RbZn4P3 (No. 123) was studied in TASK, where its theoretical E_g^dir − E_g (TASK) equals 0.00 eV.

Ag2S3 (No. 43) was studied in TASK, where its theoretical E_g^dir − E_g (TASK) equals 0.06 eV.

Ba2MgO3 (No. 164) was studied in TASK, where its theoretical E_g^dir − E_g (TASK) equals 0.18 eV.

CdSc2O4 (No. 62) was studied in TASK, where its theoretical E_g^dir − E_g (TASK) equals 0.00 eV.